First-principles data

formula & space group & functional & E$_{form}$ [eV atom⁻¹] & measured \\
\hline
KZnAs & P6$_{3}$/mmc, no. 194 & DFT (PBEsol) & -0.44 & - \\
Rb2PtBr2Cl4 & I4/mmm & DFT (PBE) & -1.20 & - \\
CdNiF$_{6}$ & R-3, no. 148 & r2SCAN+U & -1.93 & - \\
kesterite CZGeS & - & r2SCAN+rVV10 & -0.57 & - \\
hexagonal LaCl3 & P63/m & DFT (r2SCAN) & -2.79 & formation enthalpy = -255.91 kcal/mol, or -2.7743 eV/atom (298 K, solution calorimetry) \\
YHSe & P6$_{3}$/mmc, no. 194 & DFT (r2SCAN) & -1.63 & - \\
PdP$_{4}$S$_{4}$ & P4$_{2}$/n, no. 86 & r2SCAN+rVV10 & -0.15 & - \\
Co$_{3}$GeSi$_{2}$ & P2$_{1}$, no. 4 & DFT (r2SCAN) & -0.31 & - \\
Co$_{3}$NbO$_{6}$ & R3, no. 146 & r2SCAN+rVV10 & -1.79 & - \\
BeMnCl$_{4}$ & Cmcm, no. 63 & r2SCAN+U & -1.59 & - \\
C36 TaZn$_{2}$ & - & DFT (r2SCAN) & -0.16 & - \\
Mn$_{6}$Ir$_{2}$N & P4/mmm, no. 123 & DFT (r2SCAN) & -0.42 & - \\